Computed values

When Sc6CP2Se3 (001) in C2/m, No. 12 (Sc-terminated, with Se beneath and, on the other side, P-terminated, with Sc beneath) is calculated with DFT (r2SCAN), the mean E_surf is 1.60 J/m² and the average tensile surface stress (τ11 + τ22)/2 is 0.6 N/m. When Ti6Ge5 (011) in Ibam, No. 72 (Ge-terminated, with Ge and Ti beneath and, on the other side, Ge-terminated, with Ti beneath) is calculated with DFT (r2SCAN), the mean E_surf is 1.69 J/m² and the average tensile surface stress (τ11 + τ22)/2 is 1.2 N/m. We ran DFT (r2SCAN) on the (001) surface of YCo2Al10 in Cmcm (ending in YAl4 over Al and, on the other side, ending in Al over Al and Co2Al2) and found that its mean E_surf is 1.13 J/m² and its average tensile surface stress (τ11 + τ22)/2 is 2.2 N/m. When the (0001) surface of YAuIn in P-62m (ending in Au2In3 over Y3Au and, on the other side, ending in Y3Au over Au2In3) is calculated with DFT (r2SCAN), the mean E_surf is 1.28 J/m² and the average tensile surface stress (τ11 + τ22)/2 is 1.2 N/m. We ran DFT (r2SCAN) on La2C2Cl (001) in C2/c, No. 15 (Cl-terminated, with La beneath and, on the other side, La-terminated, with C beneath) and found that its mean E_surf is 1.00 J/m² and its average tensile surface stress (τ11 + τ22)/2 is 0.9 N/m. We ran DFT (r2SCAN) on CoAg2Ba2O2Se2 (001) in I4/mmm, No. 139 (terminated by half a plane of Se, with 2 Ag beneath and, on the other side, terminated by half a plane of Se, with Ba beneath) and found that its mean E_surf is 0.75 J/m², its E_CBM − ESS (lowest unoccupied surface state) is 0.73 eV and its average tensile surface stress (τ11 + τ22)/2 is 0.6 N/m. When the (001) surface of GdCu2Sn2 in P4/nmm (ending in Gd over Sn and, on the other side, ending in Cu over 2 Sn) is calculated with DFT (r2SCAN), the mean E_surf is 0.99 J/m² and the average tensile surface stress (τ11 + τ22)/2 is -0.2 N/m. We ran DFT (r2SCAN) on Zn2Si2AsP3 (11-1) in C2, No. 5 (ZnSiAsP-terminated, with ZnP beneath and, on the other side, SiP-terminated, with ZnP beneath) and found that its mean E_surf is 0.91 J/m², its E_CBM − ESS (lowest unoccupied surface state) is 0.59 eV and its average tensile surface stress (τ11 + τ22)/2 is 0.8 N/m. We ran r²SCAN+rVV10 on InSb2S4Cl (20-1) in C2/m, No. 12 (terminated by Cl (out of Sb2Cl), with In beneath and, on the other side, S-terminated, with S, 2 Sb (out of Sb2Cl) and 2 S beneath) and found that its mean E_surf is 0.35 J/m² and its average tensile surface stress (τ11 + τ22)/2 is 0.4 N/m. When the (001) surface of Fe5B3 in I4/mcm (ending in B over 2 Fe and, on the other side, ending in 2 Fe over FeB2) is calculated with DFT (r2SCAN), the mean E_surf is 2.63 J/m² and the average tensile surface stress (τ11 + τ22)/2 is 1.0 N/m. When Rh4Sc5Si10 (110) in P4/mbm, No. 127 (terminated by 2 Si, with 2 Sc beneath and, on the other side, ScSi4-terminated, with 2 Rh beneath) is calculated with DFT (r2SCAN), the mean E_surf is 1.64 J/m² and the average tensile surface stress (τ11 + τ22)/2 is 2.7 N/m. We ran DFT (r2SCAN) on CoFe5Ge6 (010) in P2/m, No. 10 (Fe5CoGe2-terminated, with 4 Ge beneath and, on the other side, terminated by 4 Ge, with Fe5CoGe2 beneath) and found that its mean E_surf is 1.14 J/m² and its average tensile surface stress (τ11 + τ22)/2 is 2.5 N/m. We ran DFT (r2SCAN) on the (011) surface of SrRh2O4 in Pmmn (ending in half a plane of O over Sr, 2 O and 4 Rh and, on the other side, ending in half a plane of O over Sr) and found that its mean E_surf is 1.45 J/m², its E − E_VBM of occupied surface states is 0.64 eV, its E_CBM − ESS (lowest unoccupied surface state) is 0.64 eV and its average tensile surface stress (τ11 + τ22)/2 is 1.2 N/m. When Al4Ti2Zr (110) in I4/mmm, No. 139 (ZrAl2-terminated, with Al beneath and, on the other side, Al-terminated, with 2 Ti beneath) is calculated with DFT (r2SCAN), the mean E_surf is 1.88 J/m² and the average tensile surface stress (τ11 + τ22)/2 is 2.3 N/m. We ran DFT (r2SCAN) on the (10-11) surface of Ti6AlSi in P-6m2 (ending in TiSi over TiAl and, on the other side, ending in 2 Ti over 2 Ti and TiAl) and found that its mean E_surf is 2.27 J/m² and its average tensile surface stress (τ11 + τ22)/2 is 1.9 N/m. When the (001) surface of YVOSe2 in C2/m (ending in Se over V and, on the other side, ending in Se over Y) is calculated with DFT (r2SCAN), the mean E_surf is 0.71 J/m² and the average tensile surface stress (τ11 + τ22)/2 is 1.0 N/m. We ran DFT (r2SCAN) on the (001) surface of Mg5In6Sn in Immm (ending in Mg over MgIn2 and, on the other side, ending in MgIn2Sn over Mg) and found that its mean E_surf is 0.56 J/m² and its average tensile surface stress (τ11 + τ22)/2 is 1.6 N/m. We ran DFT (r2SCAN) on the (0001) surface of LaZnGa in P63/mmc (ending in La over ZnGa and, on the other side, ending in ZnGa over La) and found that its mean E_surf is 1.16 J/m² and its average tensile surface stress (τ11 + τ22)/2 is 0.7 N/m. We ran DFT (r2SCAN) on the (110) surface of CeIr2 in Fd-3m (ending in CeIr over Ir and, on the other side, ending in Ir over CeIr) and found that its mean E_surf is 2.01 J/m² and its average tensile surface stress (τ11 + τ22)/2 is 1.9 N/m. When Pt8Mn (100) in I4/mmm, No. 139 (terminated by 3 Pt, with 3 Pt beneath and, on the other side, MnPt2-terminated, with 3 Pt beneath) is calculated with DFT (r2SCAN), the mean E_surf is 2.11 J/m² and the average tensile surface stress (τ11 + τ22)/2 is 1.6 N/m. When ordered GeSe0.25S0.75 (001) in Pm, No. 6 (S-terminated, with Ge, Ge and Se beneath and, on the other side, S-terminated, with Ge, Ge, S and Se beneath) is calculated with r²SCAN+rVV10, the mean E_surf is 0.16 J/m² and the average tensile surface stress (τ11 + τ22)/2 is 0.2 N/m. When AlInCu2S4 (101) in I-4, No. 82 (Cu-terminated, with S and Cu beneath and, on the other side, S-terminated, with Al beneath) is calculated with DFT (r2SCAN), the mean E_surf is 0.59 J/m² and the average tensile surface stress (τ11 + τ22)/2 is -0.1 N/m. We ran DFT (r2SCAN) on double perovskite OsNiBa2O6 (111) (BaO3-terminated, with Os beneath and, on the other side, Ni-terminated, with BaO3 beneath) and found that its mean E_surf is 0.94 J/m² and its average tensile surface stress (τ11 + τ22)/2 is -1.0 N/m. We ran DFT (r2SCAN) on double perovskite OsCuSr2O6 (101) (O-terminated, with Sr beneath and, on the other side, Cu-terminated, with O beneath) and found that its mean E_surf is 0.84 J/m² and its average tensile surface stress (τ11 + τ22)/2 is -1.4 N/m. When GaCoMn2 (001) in Imm2, No. 44 (Ga-terminated, with Mn beneath and, on the other side, MnCo-terminated, with Mn beneath) is calculated with DFT (r2SCAN), the mean E_surf is 1.84 J/m² and the average tensile surface stress (τ11 + τ22)/2 is 1.6 N/m. We ran DFT (r2SCAN) on the (001) surface of MnAsS in Pmn21 (ending in As over Mn and, on the other side, ending in S over Mn) and found that its mean E_surf is 0.58 J/m² and its average tensile surface stress (τ11 + τ22)/2 is 1.5 N/m. When Ni5CaSi2 (011) in Immm, No. 71 (Ca-terminated, with Ni beneath and, on the other side, Ni-terminated, with Si beneath) is calculated with DFT (r2SCAN), the mean E_surf is 1.83 J/m² and the average tensile surface stress (τ11 + τ22)/2 is 1.1 N/m. We ran DFT (r2SCAN) on AuCaSb (0001) in P63mc, No. 186 (terminated by half a plane of Ca, with Au beneath and, on the other side, terminated by half a plane of Ca, with Sb beneath) and found that its mean E_surf is 0.75 J/m² and its average tensile surface stress (τ11 + τ22)/2 is -0.2 N/m. We ran DFT (r2SCAN) on AlFe5Ti4 (001) in P4/mmm, No. 123 (Al-terminated, with Fe beneath and, on the other side, Fe-terminated, with Ti beneath) and found that its mean E_surf is 2.87 J/m² and its average tensile surface stress (τ11 + τ22)/2 is 0.6 N/m. When the (100) surface of Ag2ZnF5 in Cc (ending in half a plane of F over Ag) is calculated with DFT (r2SCAN), the mean E_surf is 0.39 J/m² and the average tensile surface stress (τ11 + τ22)/2 is 0.0 N/m. When the (001) surface of SrAl2O4 in C2 (ending in O over Al and, on the other side, ending in O over Sr) is calculated with DFT (r2SCAN), the mean E_surf is 1.31 J/m², the E − E_VBM of occupied surface states is 1.06 eV, the E_CBM − ESS (lowest unoccupied surface state) is 0.12 eV and the average tensile surface stress (τ11 + τ22)/2 is 0.1 N/m. When the (101) surface of Y2Ni2Sn in Immm (ending in Sn over Y and, on the other side, ending in Y over 2 Ni) is calculated with DFT (r2SCAN), the mean E_surf is 1.52 J/m² and the average tensile surface stress (τ11 + τ22)/2 is 1.6 N/m.